Crystal & Space group & Method & Result \\
\hline
Sc3Ni3Zn & Cmcm & r²SCAN & cell volume 446.6 Å³; number of formula units Z 4; volume per atom 15.95 Å³ \\
monoclinic Sn3GeO4 & Cm & rev-vdW-DF2 & volume of the unit cell 274.8 Å³; number of formula units Z 2 \\
hexagonal TiMoN2 & P63/mmc & r²SCAN & unit-cell volume 78.42 Å³; number of formula units Z 2; volume per atom 9.803 Å³ \\
Ca2ZnP2 & I4/mmm & GGA-PBEsol & unit-cell volume 249.6 Å³; number of formula units Z 2; volume per atom 24.96 Å³ \\